Computed values

## trigonal Cs₃Mg₂HgCl₉ (space group P3̄m1)
r2SCAN+rVV10 results
hole effective mass in the ab plane: 2.0 mₑ
m_h* along c: 6.7 mₑ

## cubic Cs₂KIrCl₆ (space group Fm3̄m)
r2SCAN+rVV10 results
mean Bader charge on cesium atoms: 0.88 e
mean Bader charge on potassium atoms: 0.84 e
mean Bader charge on iridium atoms: 1.08 e
mean Bader charge on chlorine atoms: -0.61 e